First-principles data

At the r2SCAN level, Sc₆Se₂S [P2₁/c, no. 14] shows a shear modulus of 42.5 GPa, a Young's modulus (Y) of 107 GPa, a Poisson's ratio of 0.26, a density ρ of 4.06 g/cm^3, a bulk modulus under hydrostatic loading of 73.6 GPa and an elastic anisotropy (universal index) of 0.99. According to r2SCAN, Nd₂Fe₁₅Co₂ [R3̄m, no. 166] has a shear modulus of 58 GPa and a Young's modulus (Y) of 152 GPa.